Computed values

Na2MgSiO4 in Pc, monoclinic, (011) surface by DFT-r2SCAN (remark: may be polar) → surface formation energy 0.99 J m⁻²
Be3WN4 in P-43m, cubic, (111) surface by DFT-r2SCAN → surface formation energy 1.77 J m⁻²
CeRuSn in C2/m, monoclinic, (31-1) surface by DFT-r2SCAN → surface formation energy 0.91 J m⁻²
TiTaB2N in P3m1, (10-11) surface by DFT-PBEsol → surface formation energy 3.12 J m⁻²
ordered Hf0.5Zr1.5Se3 in C2/m, monoclinic, (10-1) surface by DFT-r2SCAN → surface formation energy 0.43 J m⁻²
δ1-LiZnPO4, (010) surface, O termination above LiZnPO2 by DFT-r2SCAN → surface formation energy 0.91 J m⁻²
Ba2MgS2I2 in I4/mmm, tetragonal, (100) surface, 5.0 Å thick film by DFT-PBEsol → surface formation energy 0.36 J m⁻²
Bi2Sb in Imma, orthorhombic, (051) surface by r2SCAN+rVV10 → surface formation energy 0.32 J m⁻²
CaPtCu in Pnma, (210) surface by r2SCAN+rVV10 → surface formation energy 1.23 J m⁻²
TlY(BO3)2 in R-3, rhombohedral, (10-14) surface by DFT-r2SCAN → surface formation energy 0.77 J m⁻²
KNiSbO4 in Cm, monoclinic, (311) surface by r2SCAN+U → surface formation energy 0.63 J m⁻²
Rh4Ni in I4/m, (101) surface, 9.4 Å film by DFT-PBEsol → surface formation energy 2.94 J m⁻²
Ag2SiS3 in Cmc2_1, orthorhombic, (100) surface, 5.7 Å thick film by HSE12s (remark: doubtful: it includes the strain energy of another functional's geometry) → surface formation energy 0.16 J m⁻²
InN in P6_3mc, hexagonal, (21-30) surface by DFT-r2SCAN → surface formation energy 1.60 J m⁻²
Ti5Si3C in P63/mcm, (0001) surface, ending in half a plane of Ti2C over Ti3Si3 by DFT-r2SCAN → surface formation energy 2.24 J m⁻²
monoclinic MoO2 in P2_1/c, monoclinic, (11-1) surface by DFT-r2SCAN → surface formation energy 1.73 J m⁻²